First-principles data

r2SCAN+U+rVV10 run on Cr2Si4O11 (#12) finished: largest atomic moment = 2.14 μB, magnetisation = 0.00 T, lead of parallel spins over the best other order = -202 meV per magnetic atom
r2SCAN+U run on CuZnW2O8 (#1) finished: largest atomic moment = 0.70 μB, magnetisation = 0.00 T, lead of parallel spins over the best other order = -3 meV per magnetic atom
r2SCAN+U run on CaNi2(VO)2(PO4)4 (Pmc21) (remark: the magnetic order is undecided) finished: largest atomic moment = 1.68 μB, magnetisation = 0.14 T, lead of parallel spins over the best other order = 0.0 meV per magnetic atom
DFT-r2SCAN run on MnU4N8 (#139) finished: largest atomic moment = 2.50 μB, magnetisation = 0.15 T, lead of parallel spins over the best other order = -35 meV per magnetic atom
DFT-r2SCAN run on Co8GeSi2 (Immm) finished: largest atomic moment = 1.90 μB, magnetisation = 1.00 T, size of the spin polarisation at Fermi level = 37 %, lead of parallel spins over the best other order = 56 meV per magnetic atom
DFT-r2SCAN run on MoCr7 (#166) finished: largest atomic moment = 2.50 μB, magnetisation = 0.00 T, size of the spin polarisation at Fermi level = 0.00 %, lead of parallel spins over the best other order = -257 meV per magnetic atom
r2SCAN+U run on MnScTiO5 (#99) (remark: the magnetic order is undecided) finished: largest atomic moment = 3.98 μB, magnetisation = 0.44 T, size of the spin polarisation at Fermi level = 100 %, lead of parallel spins over the best other order = 0.0 meV per magnetic atom
DFT-HSE06 run on BaNi4O8 (R-3m) finished: largest atomic moment = 1.70 μB, magnetisation = 0.00 T, lead of parallel spins over the best other order = -3 meV per magnetic atom
r2SCAN+U run on MgVO3 (#63) (remark: the magnetic order is undecided) finished: largest atomic moment = 0.72 μB, magnetisation = 0.00 T, lead of parallel spins over the best other order = 0.0 meV per magnetic atom
DFT-r2SCAN run on Eu3Cu2Se4 (#15) finished: largest atomic moment = 6.87 μB, magnetisation = 1.11 T, lead of parallel spins over the best other order = 6 meV per magnetic atom
r2SCAN+U run on Ni5MnTi2O12 (#146) finished: largest atomic moment = 2.57 μB, magnetisation = 0.00 T, lead of parallel spins over the best other order = -18 meV per magnetic atom
r2SCAN+U run on cobalt dioxide (CoO2) (#12) finished: largest atomic moment = 0.88 μB, magnetisation = 0.00 T, lead of parallel spins over the best other order = -11 meV per magnetic atom
r2SCAN+U+rVV10 run on CuCoSc2O5 (P3m1) (remark: the magnetic order is undecided) finished: largest atomic moment = 1.72 μB, magnetisation = 0.00 T
r2SCAN+rVV10 run on RuSF2 (#11) (remark: the magnetic order is undecided) finished: largest atomic moment = 0.40 μB, magnetisation = 0.10 T, size of the spin polarisation at Fermi level = 69 %, lead of parallel spins over the best other order = 1 meV per magnetic atom
DFT-r2SCAN run on SrTiCu (#63) (remark: the magnetic order is undecided) finished: largest atomic moment = 0.07 μB, magnetisation = 0.02 T, size of the spin polarisation at Fermi level = 22 %
DFT-r2SCAN run on CoTi2Se4 (#12) finished: largest atomic moment = 1.84 μB, magnetisation = 0.00 T, size of the spin polarisation at Fermi level = 0.00 %, lead of parallel spins over the best other order = -8 meV per magnetic atom